MnNi4Zn7 (P-1) | r2SCAN | volume 12.4 Å³/atom
Dy2Ni3B6 (Cmmm, #65) | r2SCAN | volume 10.4 Å³/atom
LaSc2InN4 (I4/mmm, #139) | PET-OMAD-S (machine-learned potential) | volume 13.4 Å³/atom
Fr5BrClI3 (Cm, #8) | PBEsol | volume 53.4 Å³/atom